{"formula": "AsNiSe", "sg": "P213, no. 198", "xc": "DFT (r2SCAN)", "free-carrier plasma frequency [eV]": 3.56, "rms electron group velocity at EF [×10⁵ m/s]": 3.96, "ρλ [×10⁻¹⁶ Ω m²]": 16.3}